## orthorhombic TaV2P in Cmcm
r²SCAN results
unscreened Drude plasma frequency ħω_p: 3.52 eV
lowest bare plasma energy over all polarisations: 3.41 eV
first (lowest) plasmon energy: 22.00 eV
αs (opaque sample): 42 %
luminous transmittance of a 10 nm thick film: 20 %
width of the energy range where the principal components of Re ε differ in sign: 0.00 eV

## monoclinic Li2CeAcTe4 in P2/m
r2SCAN+rVV10 shifted to the HSE06 gap results
n(0): 2.58
high-frequency dielectric constant: 6.67
index of refraction at 589 nm: 2.83
long-wavelength birefringence: 0.062
birefringence Δn at 589 nm: 0.081
direct absorption edge (α = 1 μm⁻¹): 2.56 eV

## Cd5S3Se2 in Immm
PET-OMat-S (machine-learned potential) results
average volume per atom: 22.0 Å³/atom

## alpha-KHF2 in I4/mcm
r²SCAN results
electron effective mass: 0.58 m₀

## hexagonal Ba4SrAl5Sn in P-6m2
r²SCAN results
B0: 33 GPa

## tetragonal BaAu2O4 in I41/a
r²SCAN results
energy offset between the first and second valence bands: 0.00 eV

## rhombohedral MgZrO3 in R3c
HSE06 results
average volume per atom: 11.4 Å³/atom

## tetragonal La2RuAu in P4/mmm
r²SCAN results
mean Bader effective charge QB of La: 1.32 e
mean Bader effective charge QB of Ru: -1.45 e
mean Bader effective charge QB of Au: -1.18 e